trigonal Ga2PAs (P3m1); PBEsol; entropy S at T = 298.15 K 119.40 J/(mol K)
minrecordite CaZnC2O6; PBEsol; frequency of the lowest Γ-point optical mode (negative values denote imaginary frequencies) 128.2 cm⁻¹; orientation-averaged linear thermal expansion coefficient αL(300 K) 8.786 ×10⁻⁶ K⁻¹; Gruneisen gamma at 300 K 1.036; isobaric heat capacity Cp at T = 300 K 161.1 J/(mol K); entropy S at T = 298.15 K 173.9 J/(mol K)